According to r2SCAN+U, Co$_{3}$OCl$_{4}$ (I2$_{1}$2$_{1}$2$_{1}$) has a unit cell volume of 779.8 Å³ and a number of atoms in the cell of 32. According to r²SCAN, D022 VNi$_{3}$ has a unit cell volume (8 atoms) of 86.80 Å³.